Crystal; Space group; Case; Method; Near-Fermi-level density of states (DOS, window half-width ≈ 0.2 eV) [states/eV per atom]; Mean magnitude of the group velocity on the Fermi surface [10⁵ m/s]
rock-salt InAs; Fm-3m; at 3 GPa; BLYP; 0.657; 7.562